Computed values

At the r²SCAN level, the trigonal AgMgAlF6(10-12) surface [P-31c] (outermost layer 3 F, subsurface F, from the bulk band edges) shows a surface ionisation energy of 7.02 eV.

According to r²SCAN+U+rVV10, monoclinic Cs2VBr4F2 [C2/m] has an energy above hull (E_hull) of 32 meV atom⁻¹ and a volumetric mass density of 4.27 g/cm3.

According to r²SCAN, hexagonal Ti2V2SnC3 [P63/mmc] (remark: the magnetic order is undecided) has a largest atomic magnetic moment of 0.61 μ_B, a μ_0M of 0.18 T, an abs(P(E_F)) of 48 % and an energy advantage of parallel spin alignment over the best alternative arrangement of -0.3 meV per magnetic atom.

According to r²SCAN, Fe6NiIr [Cmmm] has a calculated band gap E_g of 0.00 eV.

According to r²SCAN, monoclinic VB3 [C2/m] has a relative increase in electrical resistivity with temperature at 300 K of 0.57 % per K, an electrical resistivity at 77 K of 0.36 μΩ·cm, a 300 K resistivity of a 8 nm line along the most conductive of the three axes of 32 μΩ·cm, a current-weighted MFP at 300 K of 18 nm, a Drude relaxation time at 300 K of 36 fs and a κ_e (Wiedemann–Franz, 300 K) of 51 W m⁻¹ K⁻¹.

At the HSE06 level, monoclinic Sr2TmMoO6 [C2/m] (remark: 4f levels left out) shows a calculated E_g (direct) of 1.49 eV.

According to r²SCAN+rVV10, tetragonal GdTeCl [P4/nmm] has an electron mass m* in the basal (ab) plane of 0.37 m_e and an electron effective mass along c of 0.93 m_e.

According to r²SCAN+rVV10, monoclinic K2Y2SnS6 [C2/m] has a conduction-band effective mass of 0.73 m_e.

At the r²SCAN+rVV10 with HSE06 band edges level, O on Se's site in InSiSe3 [C2/m] (site 4i at 0.42 0 0.76, in the growth that favours it most) shows a formation energy with the Fermi level at midgap of 1.53 eV.

At the r²SCAN+rVV10 level, monoclinic Ag2Bi2US6 [C2/m] shows a first-neighbor distance r(U–S) of 2.69 angstrom, a first-neighbor distance r(Ag–S) of 2.72 angstrom and a first-neighbor distance r(Bi–S) of 2.77 angstrom.

According to PBEsol, tetragonal Co5Ni [P4/mmm] has a volumetric mass density of 9.399 g/cm3, a mean nearest-neighbor separation of 2.443 angstrom, a length of lattice vector a of 2.448 angstrom, a c-axis lattice parameter of 10.41 angstrom and a mean Co-site bond distance (CN = 12) of 2.449 angstrom.

At the PET-OMat-S (machine-learned potential) level, Ca2Ag3Ga [R-3m] shows a ΔE_f of -0.34 eV/atom.